| Crystal | Symmetry | Case | Theory | Result |
|---|---|---|---|---|
| AgPdInO4 | Imma | - | r2SCAN meta-GGA | energy above the ground-state hull 74 meV atom⁻¹; cohesive energy (E_coh) 3.85 eV atom⁻¹; crystal density 7.07 g/cc |
| Cs2RbYF6 | Fm-3m | - | r2SCAN meta-GGA | conduction-band density-of-states effective mass 0.48 mₑ; effective DOS Nc (T = 300 K) 8.4e+18 cm⁻³; energy separation between the two lowest conduction bands 1.19 eV; hole effective mass 3.8 mₑ; hole density-of-states effective mass 37 mₑ; effective density of states in the valence band at 300 K 5.6e+21 cm⁻³ |
| Mg3ZnO4 | C2/m | neutral native Zn interstitial (Zn_{i}), relative to the pure elements, supercell of 32 atoms | SevenNet-0 (machine-learned potential) | formation energy E_f 4.34 eV |
| La2O2(O2) | C2/m | - | r2SCAN meta-GGA | crystal density 6.10 g/cc; energy relative to competing phases -67 meV atom⁻¹; cohesive energy (E_coh) 6.35 eV atom⁻¹ |